DFT results

formula  space group  case  functional  remark  result
W₄Ru₂CoCu  #38  -  r2SCAN meta-GGA  -  density of states within about 0.2 eV of the Fermi level 0.635 states/eV per atom
V₅Pd  #12  under biaxial strain of -2.25% in the (001) plane  DFT (PBEsol)  -  density of states within about 0.2 eV of the Fermi level 0.868 states/eV per atom; energy relative to the unstrained cell 13.67 meV/atom; mean in-plane stress, positive in tension -7.470 GPa
Li₄Zn₃  #139  -  SCAN  -  density of states within about 0.2 eV of the Fermi level 0.329 states/eV per atom
NbMo₂  #63  P = 6 GPa  HSE06 hybrid DFT  -  density of states within about 0.2 eV of the Fermi level 0.384 states/eV per atom
AgCuSn2  P4/mmm  -  WC  doubtful  density of states within about 0.2 eV of the Fermi level 0.339 states/eV per atom; mean Fermi velocity 9.985 10⁵ m/s
ScIrGa(101̄0)  #189  12.1 Å thick film  HSE06 hybrid DFT  -  density of states within about 0.2 eV of the Fermi level 0.557 states/eV per atom
BaY₂S₃  #164  -  r2SCAN meta-GGA  -  density of states within about 0.2 eV of the Fermi level 0.376 states/eV per atom; Drude plasma energy (mean over directions) 4.439 eV; Drude plasma energy (in the basal plane) 4.730 eV; Drude plasma energy (along c) 3.791 eV; resistivity times mean free path, ρλ (mean over directions) 18.57 10⁻¹⁶ Ω m²; resistivity times mean free path, ρλ (in the basal plane) 16.32 10⁻¹⁶ Ω m²
V4B2SnGe  P-6m2  -  r2SCAN meta-GGA  -  density of states within about 0.2 eV of the Fermi level 0.672 states/eV per atom
AgCuO₂  #47  -  OFR2  -  density of states within about 0.2 eV of the Fermi level 0.499 states/eV per atom; mean Fermi velocity 3.132 10⁵ m/s
Lu₄CS₃  #139  -  HSE06 hybrid DFT  -  density of states within about 0.2 eV of the Fermi level 0.231 states/eV per atom
Ti₅Ru  #123  -  revTPSS  -  density of states within about 0.2 eV of the Fermi level 1.371 states/eV per atom
AgCu₃  #47  same cell size and shape as NiCu₃  DFT (PBEsol)  -  density of states within about 0.2 eV of the Fermi level 0.277 states/eV per atom; mean Fermi velocity 10.11 10⁵ m/s